DFT results

* 8H-carborundum [P63mc, No. 186]: Vashishta (force field) conventional cell volume 165.1 Å³, number of formula units Z 8
* wurtzite magnesium selenide: r²SCAN conventional cell volume (4 atoms) 104.8 Å³, volume per atom 26.19 Å³
* Co4HfAs2 [Pmn21, No. 31]: GGA-PBE conventional cell volume (14 atoms) 184.2 Å³
* CsBaI3 [Cmcm]: r2SCAN+rVV10 conventional cell volume 1012 Å³, number of formula units Z 4
* TiRb2Br2Cl4 [I4/mmm, No. 139]: GGA-PBEsol conventional cell volume (Z = 2) 514.2 Å³, volume per atom 28.57 Å³
* Pt2B [P63/mmc, No. 194]: r²SCAN conventional cell volume (6 atoms) 76.68 Å³
* CuMgCa [P-62m, No. 189]: r²SCAN conventional cell volume (9 atoms) 203.9 Å³, volume per atom 22.66 Å³
* CuAg3S2 [P1, No. 1]: r²SCAN conventional cell volume 125.4 Å³, number of formula units Z 1
* C49 zirconium disilicide: PET-OMAD-S (machine-learned potential) conventional cell volume (12 atoms) 195.6 Å³
* Ti2ReN [R-3m]: r²SCAN conventional cell volume (hexagonal axes) 150.1 Å³, number of atoms in the cell 12
* InSbSe [Pm, No. 6]: r2SCAN+rVV10 conventional cell volume (Z = 2) 200.3 Å³, volume per atom 33.38 Å³
* barium pyroarsenate [C2/m, No. 12]: MACE-MPA-0 (machine-learned potential) conventional cell volume (Z = 2) 422.1 Å³